DFT results

Formula & Symmetry & Method & Calculated bandgap [eV] \\
\hline
Sc$_{16}$OsW$_{15}$N$_{48}$ & P1 & hybrid DFT (HSE06) & 1.18 \\